Calculated properties

With r2SCAN, we obtain for LaCoAs [No. 109] (remark: doubtful: a missing or small moment may come from starting with too little spin, or none) a unit cell volume of 243.8 Å³ and a number of formula units Z of 4.
With HISS, we obtain for TaNi₆Tl [No. 123] a unit cell volume (8 atoms) of 98.52 Å³.
Calculations on Li₂CuVS₃Se [No. 8] with AM05 yield a unit cell volume of 390.6 Å³ and a number of atoms in the cell of 16.
Calculations on LiNi2Si [Fm-3m] with r2SCAN yield a unit cell volume of 165.1 Å³ and a number of atoms in the cell of 16.
Calculations on Nb₂V₂Pt [No. 10] with PBEsol yield a unit cell volume (10 atoms) of 151.3 Å³ and a volume per atom of 15.13 Å³.
With PBEsol, we obtain for SnHg₄S₂Te₃ [No. 107] a unit cell volume of 511.3 Å³ and a number of atoms in the cell of 20.
Calculations on NaKH₂ [No. 123] with MACE-MPA-0 (machine-learned potential) yield a unit cell volume (4 atoms) of 74.81 Å³.
Calculations on Ta₃NbS₈ [No. 166] with BEEF-vdW yield a unit cell volume (hexagonal axes) of 768.6 Å³ and a number of formula units Z of 3.